ordered CdTe0.75Se0.25 (space group P-43m) was studied in DFT-LDA, where its volume of the conventional unit cell (8 atoms) equals 248.8 Å³.
L12 Pd3Ti was studied in DFT (PBEsol), where its volume of the conventional unit cell (4 atoms) equals 57.78 Å³ and its volume per atom equals 14.45 Å³.
Br2Cd2Cl3Li (space group P3m1) was studied in r2SCAN+D4, where its volume of the conventional unit cell (8 atoms) equals 206.9 Å³ and its volume per atom equals 25.86 Å³.
Within r2SCAN meta-GGA, ordered Sn0.5Ge0.5 (space group P63mc) is found to have a volume of the conventional unit cell (4 atoms) of 115.0 Å³.
Cd2CuO4Zn (space group P3m1) was studied in MACE-MPA-0 (machine-learned potential), where its volume of the conventional unit cell equals 115.2 Å³, its number of formula units Z equals 1 and its volume per atom equals 14.40 Å³.
Within r2SCAN meta-GGA, F3Na (space group Pnnm) is found to have a volume of the conventional unit cell (8 atoms) of 101.6 Å³ and a volume per atom of 12.70 Å³.
Sc2CoAl8 (space group P4/mmm) was studied in r2SCAN meta-GGA, where its volume of the conventional unit cell (11 atoms) equals 180.0 Å³ and its volume per atom equals 16.36 Å³.
Within r2SCAN meta-GGA, Au2CsKS4 (space group P4/mnc) is found to have a volume of the conventional unit cell of 440.6 Å³ and a number of atoms in the cell of 16.
Within r2SCAN+rVV10, CrIn2Te4 (space group P-3m1) is found to have a volume of the conventional unit cell of 230.5 Å³ and a number of formula units Z of 1.
Within MACE-MPA-0 (machine-learned potential), PdNiSi2 (space group P21) is found to have a volume of the conventional unit cell (8 atoms) of 101.5 Å³.
AlB2-type B2Zr was studied in MS-PBEl, where its volume of the conventional unit cell (Z = 1) equals 30.85 Å³ and its volume per atom equals 10.28 Å³.
Within r2SCAN meta-GGA, AuPt3S4 (space group Cmmm) is found to have a volume of the conventional unit cell (16 atoms) of 312.5 Å³ and a volume per atom of 19.53 Å³.
Within r2SCAN meta-GGA, Sr3Mg3W2O12 (space group Ia-3d) is found to have a volume of the conventional unit cell (Z = 8) of 2120 Å³.
CCo3 (space group R-3c) was studied in r2SCAN meta-GGA, where its volume of the conventional unit cell (hexagonal axes) equals 231.5 Å³ and its number of formula units Z equals 6.
TaNbBi2 (space group Imm2) was studied in PET-MAD-S 1.6+D3(BJ) (machine-learned potential), where its volume of the conventional unit cell equals 180.1 Å³ and its number of formula units Z equals 2.
Within DFT (PBE), Al4As2PSb (space group Cm) is found to have a volume of the conventional unit cell of 389.9 Å³ and a number of formula units Z of 2.
Within DFT (PBEsol), YInO3 (space group Cm) is found to have a volume of the conventional unit cell of 388.3 Å³ and a number of formula units Z of 6.
HgMgSeTe (space group Pmm2) was studied in DFT (PBEsol), where its volume of the conventional unit cell equals 122.3 Å³, its number of formula units Z equals 1 and its volume per atom equals 30.58 Å³.
Within HSE06 hybrid DFT, OSc2 (space group P63mc) is found to have a volume of the conventional unit cell (Z = 2) of 93.08 Å³.
In2TiO5 (space group Cmcm) was studied in HSE06 hybrid DFT, where its volume of the conventional unit cell equals 423.7 Å³ and its number of atoms in the cell equals 32.
BaNiSe3 (space group P63/mmc) was studied in PET-OMAD-S (machine-learned potential), where its volume of the conventional unit cell equals 228.3 Å³, its number of atoms in the cell equals 10 and its volume per atom equals 22.83 Å³.
CoFeSb (space group P4/nmm) was studied in HSE06 hybrid DFT, where its volume of the conventional unit cell (Z = 2) equals 96.83 Å³.
Mg2N4SiTi (space group Pmn21) was studied in SevenNet-l3i5 (machine-learned potential), where its volume of the conventional unit cell (Z = 2) equals 187.9 Å³.
CrMg2O6W (space group R3) was studied in DFT (PBE), where its volume of the conventional unit cell (hexagonal axes) equals 322.2 Å³ and its number of formula units Z equals 3.
Within WC, Ba2Se3S (space group Pc) is found to have a volume of the conventional unit cell (12 atoms) of 375.7 Å³.
CdHgSeTe (space group Pmm2) was studied in DFT-LDA, where its volume of the conventional unit cell (4 atoms) equals 122.9 Å³ and its volume per atom equals 30.71 Å³.
AsClLi2 (space group P-6m2) was studied in r2SCAN meta-GGA, where its volume of the conventional unit cell equals 150.9 Å³, its number of atoms in the cell equals 8 and its volume per atom equals 18.87 Å³.
Within r2SCAN meta-GGA, CdLi8Tl3 (space group Cm) is found to have a volume of the conventional unit cell (24 atoms) of 450.0 Å³.
LiRbS (space group P4/nmm) was studied in PET-MAD-S 1.6 (machine-learned potential), where its volume of the conventional unit cell equals 141.2 Å³ and its number of atoms in the cell equals 6.
Ba3OS2 (space group P-3m1) was studied in MACE-MPA-0 (machine-learned potential), where its volume of the conventional unit cell equals 176.7 Å³, its number of atoms in the cell equals 6 and its volume per atom equals 29.46 Å³.
Within r2SCAN meta-GGA, Ag5CrF8 (space group P21/c) is found to have a volume of the conventional unit cell (28 atoms) of 404.0 Å³.
CoPd2Se4 (space group C2/m) was studied in r2SCAN meta-GGA, where its volume of the conventional unit cell (14 atoms) equals 256.6 Å³.